Computed values

[HSE06 + spin-orbit coupling] half-Heusler TaFeSb (F4̄3m), conduction-band electrons: thermoelectric power (TEP) at 300 K with doping of 1e+18 per cubic centimetre = -472 μV/K, thermoelectric power (TEP) at 300 K with doping of 1e+19 per cubic centimetre = -277 μV/K, thermoelectric power (TEP) at 300 K with doping of 1e+20 per cubic centimetre = -108 μV/K, thermoelectric power (TEP) at 300 K with doping of 1e+21 per cubic centimetre = -31 μV/K